r²SCAN-L gives Cu5Si [P-62m] a volume of the conventional unit cell of 70.80 Å³ and a number of atoms in the cell of 6. r²SCAN predicts that the magnesium zinc sulfide MgZn4S5 [P3m1] has a volume of the conventional unit cell of 403.6 Å³ and a number of formula units Z of 2. r²SCAN gives GeMo2N4 [I-4m2] a volume of the conventional unit cell of 139.9 Å³ and a number of atoms in the cell of 14. r²SCAN+rVV10 gives Ba2BeSiO2N2 [Cmc2_1] a volume of the conventional unit cell (32 atoms) of 455.0 Å³ and a volume per atom of 14.22 Å³. PET-OMAD-S (machine-learned potential) predicts that ilmenite-type ZnGeO3 has a volume of the conventional unit cell (hexagonal axes, Z = 6) of 297.4 Å³. r²SCAN gives the hafnium carbide Hf4C3 [C2/c] a volume of the conventional unit cell (28 atoms) of 399.3 Å³. HSE predicts that K2LiIrCl6 [I4/m] has a volume of the conventional unit cell (20 atoms) of 476.0 Å³. GGA-PBEsol predicts that NaNO2 [Imm2] has a volume of the conventional unit cell (Z = 2) of 107.0 Å³. r²SCAN gives MnNi3Be2 intermetallic [Cmmm] a volume of the conventional unit cell (Z = 2) of 120.2 Å³. revTPSS predicts that Ba2Cu3O4Cl2 [I4/mmm] has a volume of the conventional unit cell of 430.3 Å³, a number of atoms in the cell of 22 and a volume per atom of 19.56 Å³. BEEF-vdW gives Hf2SnC MAX phase [P6_3/mmc] a volume of the conventional unit cell of 140.5 Å³ and a number of atoms in the cell of 8. r²SCAN+D3(BJ) gives C8H7NO2 [P2_1] a volume of the conventional unit cell of 339.5 Å³ and a number of formula units Z of 2. r²SCAN predicts that L21 LaAg2In has a volume of the conventional unit cell of 373.4 Å³, a number of atoms in the cell of 16 and a volume per atom of 23.34 Å³. GGA-PBEsol gives ZrAu4 intermetallic [I4/m] a volume of the conventional unit cell (10 atoms) of 175.5 Å³. HSE gives TaNbMo10 [C2/m] a volume of the conventional unit cell of 378.1 Å³, a number of formula units Z of 2 and a volume per atom of 15.75 Å³. r²SCAN predicts that Pt2Al3 intermetallic [P-3m1] has a volume of the conventional unit cell (5 atoms) of 79.60 Å³.